First-principles data

* liberite (lithium beryllium silicate), element: Li: r²SCAN+rVV10, harmonic minimum optical phonon frequency at q = 0 (r2SCAN, imaginary given as negative) 208 cm-1, max. phonon frequency at q = 0 (r2SCAN, without NAC) 985 cm-1, lowest r2SCAN phonon frequency at zone-boundary points q = G/2 (negative if imaginary) 152 cm-1, r2SCAN imaginary soft-mode frequency (most negative value, 0 if none) 0 cm-1, upper limit of the r2SCAN phonon spectrum 1072 cm-1, phonon DOS centroid (r2SCAN) 532 cm-1
* β-ZrSi [Cmcm]: r²SCAN, harmonic minimum optical phonon frequency at q = 0 (r2SCAN, imaginary given as negative) 162 cm-1, max. phonon frequency at q = 0 (r2SCAN, without NAC) 401 cm-1, lowest r2SCAN phonon frequency at zone-boundary points q = G/2 (negative if imaginary) 104 cm-1, r2SCAN imaginary soft-mode frequency (most negative value, 0 if none) 0 cm-1, upper limit of the r2SCAN phonon spectrum 420 cm-1, phonon DOS centroid (r2SCAN) 253 cm-1
* MgBeMn$_2$Ga$_4$Mo$_3$O$_{16}$ [P3m1]: harmonic phonons (r²SCAN, with PBEsol+U's Born charges) minimum optical phonon frequency at q = 0 (r2SCAN, imaginary given as negative) 78 cm-1, max. phonon frequency at q = 0 (r2SCAN, without NAC) 874 cm-1, lowest r2SCAN phonon frequency at zone-boundary points q = G/2 (negative if imaginary) 46 cm-1, r2SCAN imaginary soft-mode frequency (most negative value, 0 if none) 0 cm-1, upper limit of the r2SCAN phonon spectrum 900 cm-1, phonon DOS centroid (r2SCAN) 402 cm-1